{"formula": "Fe3MnSi4", "sg": "R3", "xc": "r²SCAN", "net magnetization [μB per atom]": 0.65}
{"formula": "Ba4Lu6O13", "sg": "Iba2", "xc": "r²SCAN", "net magnetization [μB per atom]": 0.00}
{"formula": "Ti2NpLi3S6", "sg": "P-1", "xc": "r²SCAN", "net magnetization [μB per atom]": 0.50}
{"formula": "IrRu8Al7O32", "sg": "P-1", "xc": "r²SCAN", "remark": "the magnetic order is undecided", "net magnetization [μB per atom]": 0.00}